[r2SCAN with HSE06 band edges] monoclinic calcium magnesium tungstate in P2₁/c, calcium on the magnesium site (Ca_Mg) (remark: further charges may be stable): emission width at 300 K (electron capture at charge +1) = 0.75 eV
[r2SCAN+rVV10 with HSE06 band edges] orthorhombic Au₂(SeO₃)₂(SeO₄) in Cmc2₁, sulfur at the oxygen position (S_O), Wyckoff 8b, (x, y, z) = (0.08, 0.04, 0.18): emission width at 300 K (electron capture at charge +1) = 0.39 eV
[r2SCAN+rVV10 with HSE06 band edges] 2H-gallium(II) sulfide, chlorine at the sulfur position (Cl_S): emission width at 300 K (hole capture at charge 0) = 0.43 eV
[HSE06 hybrid DFT] cubic indium(III) oxide, tungsten at the indium position (W_In), crystallographic site 24d, x/a = 0.28, y/b = 0, z/c = 0.25: emission width at 300 K (hole capture at charge +2) = 0.67 eV
[r2SCAN with HSE06 band edges] monoclinic PbTi₃O₇ in P2₁/m, titanium vacancy defect (Vac_Ti), 2e site (0.25, 0.25, 0.66) (remark: further charges may be stable): emission width at 300 K (electron capture at charge -2) = 0.69 eV
[r2SCAN with HSE06 band edges] ErMoO4F in P21/c, Co on Mo's site: emission width at 300 K (hole capture at charge -2) = 0.63 eV
[r2SCAN with HSE06 band edges] Zn3P2S8 in P-4n2, Li on Zn's site, site 2a at 0 0 0 (remark: further charges may be stable): emission width at 300 K (electron capture at charge 0) = 0.48 eV
[r2SCAN+rVV10 with HSE06 band edges] monoclinic Ac₃Si₂S₈I in C2/c, magnesium at the actinium position (Mg_Ac), 8f site, fractional coordinates 0.2, 0.38, 0.68: emission width at 300 K (electron capture at charge 0) = 0.55 eV
[r2SCAN with HSE06 band edges] cubic ZnBe₃Te₄ in P4̄3m, tellurium on the zinc site (Te_Zn): emission width at 300 K (hole capture at charge -1) = 0.48 eV
[r2SCAN with HSE06 band edges] trigonal BaNbSbO₆ in P3̄1c, chromium at the niobium position (Cr_Nb): emission width at 300 K (hole capture at charge -1) = 0.61 eV
[HSE06 hybrid DFT] orthorhombic zirconium dioxide in Pca2₁, carbon at the oxygen position (C_O), Wyckoff position 4a (0.13, 0.43, 0.36) (remark: further charges may be stable): emission width at 300 K (electron capture at charge +3) = 0.71 eV
[r2SCAN with HSE06 band edges] Nb2O2(SO4)3 in Pna21, Cl on O's site, site 4a at 0.12 0.65 0.23 (remark: further charges may be stable): emission width at 300 K (hole capture at charge 0) = 0.69 eV